DFT results

Within r²SCAN, Ta2W3C2N3 [P3m1] is found to have a volume of the conventional unit cell (10 atoms) of 106.1 Å³.